When TcBi2CaO6 in P2_1/c is calculated with r2SCAN, the E_f is -1.81 eV per atom.
We ran r2SCAN on a randomly substituted solid solution of SrxBa1−xTiO3 (x = 0.238) in Pm-3m (remark: The cell didn't keep the structure that is given, since the atoms of one kind of site moved 0.12 Å together, so its values are those of a distorted form) and found that its E_f is -3.42 eV per atom.
We ran r2SCAN on Sc5Sb2 in Cmcm and found that its E_f is -0.75 eV per atom.
When TaRb2Cl3F in Immm is calculated with r2SCAN, the E_f is -1.69 eV per atom.
We ran PBEsol on Pt3CuCo4 in Cm and found that its E_f is 0.01 eV per atom.
When delafossite silver gallium oxide in R-3m is calculated with optB86b-vdW, the E_f is -1.35 eV per atom.
When Ga11ZnCd11Ag12GdTe36 in Cm is calculated with r2SCAN+rVV10, the E_f is -0.38 eV per atom.
When nickel monocarbide (NiC) in Cmcm is calculated with PET-OMat-S (machine-learned potential), the E_f is 0.55 eV per atom.
We ran optB88-vdW on PbSn3Au2Sr3 in P-1 (ordered P1 structure with 0% unlike-atom pairs) (remark: doubtful: it includes the strain energy of another functional's geometry) and found that its E_f is -0.56 eV per atom.
We ran vdW-DF2 on HfCoB3 in Cmcm and found that its E_f is -0.51 eV per atom.
We ran r2SCAN+rVV10 on Li2TeBr6 in R-3 and found that its E_f is -1.21 eV per atom.
When InCdZr6 in Pm-3 (SL with (m, n) = (1, 1)) is calculated with LDA (remark: doubtful: it includes the strain energy of another functional's geometry), the E_f is -0.21 eV per atom.
We ran PBEsol on In3Ga5NAs7 in P1 and found that its E_f is -0.07 eV per atom.
We ran RPA@r2SCAN on YGe2 in P6/mmm and found that its E_f is -0.48 eV per atom.
When ZnSc2S in Cmcm is calculated with r2SCAN, the E_f is -1.24 eV per atom.
When Nb4Sr5O15 in P-3c1 is calculated with r2SCAN+rVV10, the E_f is -3.28 eV per atom.
In the lab, InP (F-43m) shows a formation enthalpy of -88.7 kJ/mol (298 K). When InP in P42/mnm is calculated with r2SCAN+rVV10, the E_f is -0.27 eV per atom.
When Sr5Sb3F in I4/mcm is calculated with r2SCAN+rVV10, the E_f is -1.79 eV per atom.
When Ti2Ni2RhIrGa2 in P-4m2 is calculated with r2SCAN, the E_f is -0.70 eV per atom.
When AuRb2I in R-3m is calculated with r2SCAN+rVV10, the E_f is -0.92 eV per atom.
When RuMnGe4 in I4/mcm is calculated with r2SCAN, the E_f is -0.13 eV per atom.
When Ir2CaO5 in Cmcm is calculated with r2SCAN, the E_f is -1.42 eV per atom.
We ran r2SCAN on W5NbTa6 in Immm and found that its E_f is -0.08 eV per atom.
We ran r2SCAN on SnIn2Pd3La3 in Amm2 and found that its E_f is -0.92 eV per atom.